{"formula": "V2Sn2S5Se3", "sg": "Cm", "case": "sheet, 2 layers", "xc": "rVV10", "cleavage energy [J/m²]": 0.41}
{"formula": "ordered Ge₀.₅Sn₀.₅STe", "sg": "P-3m1", "case": "on the lattice of HfSnS2Te2", "xc": "HSE06+D3(BJ)", "calculated band gap [eV]": 0.00}